{"formula": "periclase (magnesium oxide)", "case": "(001) biaxial strain, ε = +1.2%", "xc": "DFT-PBEsol", "density [g/cm3]": 3.512, "mean nearest-neighbour distance [Å]": 2.093, "d_min(Mg–first shell) [Å]": 2.093, "distance from magnesium to the furthest atom in its first coordination sphere [Å]": 2.134, "strain along the (001) plane normal [%]": -0.722, "expt.": "unstrained MgO (periclase, Fm-3m): density = 3.56 g/cm³"}
{"formula": "ordered Na0.25Li0.75I", "sg": "Pmn21", "xc": "r2SCAN+rVV10", "density [g/cm3]": 3.33, "cohesive energy [eV/atom]": 2.84}
{"formula": "Tl3PbBi", "sg": "I4mm", "xc": "r2SCAN+rVV10", "density [g/cm3]": 11.32, "decomposition energy ΔE_d (compound minus competing phases) [meV atom⁻¹]": 29, "cohesive energy [eV/atom]": 2.54, "density of states at the Fermi energy [per eV per atom]": 0.56}
{"formula": "Lu4Nb3VO16", "sg": "P1", "xc": "r2SCAN+rVV10", "density [g/cm3]": 7.64, "decomposition energy ΔE_d (compound minus competing phases) [meV atom⁻¹]": 5, "cohesive energy [eV/atom]": 7.15}
{"formula": "Ca6PtI10", "sg": "P-3m1", "xc": "DFT-r2SCAN", "density [g/cm3]": 4.15, "decomposition energy ΔE_d (compound minus competing phases) [meV atom⁻¹]": 51, "cohesive energy [eV/atom]": 3.52}
{"formula": "TiMo", "sg": "Pm-3m", "xc": "r2SCAN+rVV10", "density [g/cm3]": 7.68, "cohesive energy [eV/atom]": 5.46, "density of states at the Fermi energy [per eV per atom]": 1.79}
{"formula": "Na5LiO2Te", "sg": "P4/mmm", "xc": "DFT-PBE", "density [g/cm3]": 2.32, "decomposition energy ΔE_d (compound minus competing phases) [meV atom⁻¹]": 142, "cohesive energy [eV/atom]": 2.82}
{"formula": "ordered In0.5Ga0.5SbN2", "sg": "I-4", "xc": "DFT-PBEsol", "density [g/cm3]": 6.409, "mean nearest-neighbour distance [Å]": 2.076, "cell length a [Å]": 5.028, "c [Å]": 9.922, "average distance from the Sb site to its 4 nearest neighbors [Å]": 2.266}
{"formula": "Cs4PbO4", "sg": "P-1", "xc": "DFT-r2SCAN", "density [g/cm3]": 5.53, "decomposition energy ΔE_d (compound minus competing phases) [meV atom⁻¹]": -65, "cohesive energy [eV/atom]": 3.24}
{"formula": "Ti3Co5B2", "sg": "P4/mbm", "xc": "DFT-r2SCAN", "density [g/cm3]": 7.09}
{"formula": "Cs2Ag2ZrTe4", "sg": "C222", "xc": "DFT-PBE", "density [g/cm3]": 5.21, "decomposition energy ΔE_d (compound minus competing phases) [meV atom⁻¹]": -58, "cohesive energy [eV/atom]": 3.30}
{"formula": "Na3Rh7B6", "sg": "F222", "xc": "DFT-r2SCAN", "density [g/cm3]": 6.60, "cohesive energy [eV/atom]": 5.26, "density of states at the Fermi energy [per eV per atom]": 0.22}